Computed values

Calculations on CuTiO3 [Cc] with HSE06, on the structure from r2SCAN+U, of the electrons alone, at long wavelengths yield a refractive index n of 2.336 and a double refraction of 0.233.